Simulation summary

At the r²SCAN+U and HSE06 level, BaTmFe4O7 (space group P21) shows a maximum polar-mode LO frequency ωLO of 653 1/cm.

According to HSE, the point defect Si(Zn) in monoclinic ZnSiAsP (space group Cc, No. 9) has a (2+/+) thermodynamic transition level above the valence band edge of 1.30 eV, a (2+/+) thermodynamic transition level below the conduction band edge of 0.51 eV, a (+/0) thermodynamic transition level above the valence band edge of 1.55 eV and a (+/0) thermodynamic transition level below the conduction band edge of 0.25 eV.

At the r²SCAN level, hexagonal La3IrCuNiAl3 (space group P-62m, No. 189) shows an average volume per atom of 20.9 Å³/atom.

According to r²SCAN+D3(BJ), SnPt2S4Se2 (space group P3m1) (-0.75% biaxial strain in the (0001) plane) has an average volume per atom of 20.8 Å³/atom.

At the r²SCAN+rVV10 level, a-Zr0.68Hf0.16Y0.16Ox (remark: a learned potential made the glass; this method failed its lab check; its conductivities tend to be low) shows an Allen-Feldman thermal conductivity at 300 K of 0.991 W/m·K and a coefficient of thermal diffusivity at 300 K of 0.395 mm²/s.

At the r²SCAN level, tetragonal Ag6AlSn (space group P4/mmm, No. 123) shows a reflectance at 450 nm of 59 %, a reflectance at 550 nm of 79 %, a reflectance at 633 nm of 86 % and a reflectance at 650 nm of 87 %.

According to r²SCAN, antiperovskite Sc3PbB has a Vzz at the Sc nucleus of -11.7 ×10²¹ V/m², a ηQ(Sc) of 0.00, a magnitude of the Sc quadrupole coupling constant of 62.5 MHz, a max. NQR freq. (Sc) of 13.4 MHz, a Vzz at the Pb nucleus of 0.00 ×10²¹ V/m² and a Vzz at the B nucleus of 0.00 ×10²¹ V/m².

At the r²SCAN+SOC level, orthorhombic CrFe2Zn (space group Cmmm, No. 65) shows a spin-only magnetisation of 1.10 T.